Computed values

Task: estimate the r²SCAN + SOC result for positive charge carriers (holes) in Bi3ScO6 [P2_1/c].
Answer: max. power factor/τ (T = 300 K) 17 ×10¹⁰ W/(m K² s), max. power factor/τ (T = 600 K) 27 ×10¹⁰ W/(m K² s) and max. power factor/τ (T = 900 K) 32 ×10¹⁰ W/(m K² s)

Q: What does r2SCAN give for Sr4SbPBr2 [I-4m2] (at 1 gigapascals)?
A: The static dielectric constant κ is 12.5.

Task: estimate the PET-OMat-S (machine-learned potential) result for LiMgInO3 [Imm2].
Answer: softest optical mode frequency at q = 0 (negative if unstable) 154.0 cm^-1, κl,avg (300 K) 5.677 W/m·K and κl,avg (300 K, no isotope scattering) 5.686 W/m·K

Q: What does r2SCAN give for a neutral C vacancy in LiBC [P63/mmc] (C-rich)?
A: The energy of formation with atoms fixed at their unrelaxed positions is 4.72 eV and the ΔM_tot is 0.0 Bohr magnetons.